DFT-r2SCAN run on ErNi₂B (P6₂22) (remark: 4f moments left out) finished: total spin moment = 0.00 μB/formula unit
TM run on CrRh₂Sn (I4/mmm) finished: total spin moment = 0.00 μB/formula unit
OFR2 run on Ir₅CoAl₄ (P4/mmm) (remark: other calculations of this phase find no net moment) finished: total spin moment = 2.74 μB/formula unit
mBEEF run on CrAg₃Te₄ (Ima2) (remark: another spin order may be lower) finished: total spin moment = 2.58 μB/formula unit